Computed values

r2SCAN meta-GGA gives Ca2PdZn2 in Immm (remark: metallic, and in good metals electrons carry most of the heat) an electronic contribution to the thermal conductivity at 300 K (Wiedemann–Franz law) of 37 W/m·K, a ratio of bulk to shear moduli (K/G) of 2.39, a longitudinal sound velocity of 4.11 km/s, a speed of sound (transverse waves) of 2.13 km/s, an average acoustic velocity of 2.38 km/s, a Debye temperature T_D of 254 K and a κ_ph,min of 0.60 W/m·K.

r²SCAN with spin–orbit coupling predicts that negative charge carriers (e⁻) in Zn₂SiTe₄ in #121 has a thermopower at 300 K for a doping level of 1e+18 cm⁻³ of -426 uV/K, a thermopower at 300 K for a doping level of 1e+19 cm⁻³ of -234 uV/K, a thermopower at 300 K for a doping level of 1e+20 cm⁻³ of -83 uV/K and a thermopower at 300 K for a doping level of 1e+21 cm⁻³ of -40 uV/K.

PET-MAD-S 1.6 (machine-learned potential) predicts that TaPt5 in Cmmm has a volume per atom of 16 Å³ per atom.

HSE06 hybrid DFT gives Sr₅Ga₂As₆ in #55 a computed minimum direct band gap of 0.55 eV, a computed fundamental gap including spin–orbit effects of 0.53 eV and a computed min. direct gap (incl. SOC) of 0.53 eV.

DFT (PBEsol) gives Rb₂CaCl₄ in #139 (remark: without LO-TO splitting) a highest phonon wavenumber at q = 0 (without LO–TO splitting) of 298 1/cm.

r2SCAN meta-GGA predicts that Ac₄O₂S₃F₂ in #164 (300 K) has a lattice contribution to the thermal conductivity along a within one grain of size 100 nm of 3.7 W/m·K, a κ_L along b in a single 100 nm grain of 3.7 W/m·K and a κ_L along c in a single 100 nm grain of 1.4 W/m·K.

r²SCAN+rVV10 gives CeBiBr6 in C2/m a volume per atom of 36 Å³ per atom.

r2SCAN meta-GGA predicts that CeAgAl₃ in #107 has a Ce 5d electron count per atom (filled states) of 2.3, an occupied Ce 5d band centre relative to E_F of -2.09 eV, a Ce 4f electron count per atom (filled states) of 1.1, an occupied Ce 4f band centre relative to E_F of -0.39 eV, an Ag 4d electron count per atom (filled states) of 9.7 and an occupied Ag 4d band centre relative to E_F of -5.91 eV.

r2SCAN meta-GGA gives the Ni₃Si₄ (010) surface in #12 (t_film = 3.6 Å) a surface energy per unit area of 1.6 J/m^2.

MACE-MPA-0 (machine-learned potential) gives YGaGe₂ in #123 (remark: without LO-TO splitting) a highest phonon wavenumber at q = 0 (without LO–TO splitting) of 188 1/cm.

r2SCAN meta-GGA gives Nb₃Te₂ in #11 a second-order elastic constant C11 of 190 GPa, a second-order elastic constant C12 of 60.0 GPa, a second-order elastic constant C13 of 49.0 GPa, a second-order elastic constant C22 of 145 GPa, a second-order elastic constant C23 of 56.1 GPa and a second-order elastic constant C33 of 157 GPa.

r2SCAN meta-GGA gives Ba₃PoO₆ in #14 a hull distance of 0.0 meV per atom, a cohesive energy of 4.80 eV per atom, a calculated density of 6.59 g/cc and a formation enthalpy with spin-orbit coupling of -2.197 eV per atom.

r²SCAN+rVV10 predicts that Ba₄Se₃S in #166 has a hull distance of 3 meV per atom, a cohesive energy of 4.92 eV per atom and a calculated density of 4.83 g/cc.

r²SCAN+rVV10 with HSE06 band edges gives the chalcopyrite MgGeP₂(110)/tetragonal Si₃Ge(112) [diamond structure (110)] interface (remark: not checked against measurements) a VBO (MgGeP₂ − Si₃Ge) of -0.99 eV and a CBO (MgGeP₂ − Si₃Ge) of 0.27 eV.

r2SCAN meta-GGA gives Y₅Ge₃ in #193 (300 K) a force from third-order IFCs as % of that from second-order IFCs at classical thermal displacements of 15, a percentage of the inverse lifetime of heat-carrying phonons due to four-phonon collisions of 10 and a percentage of κ_lat carried by phonon coherences of 6.

r²SCAN with spin–orbit coupling predicts that pyrargyrite (Ag₃SbS₃) in #161 has a valence-band spin splitting of 0.00 meV, a conduction-band spin splitting of 7 meV and a spin-splitting coefficient α for conduction electrons of 0.28 eV Å.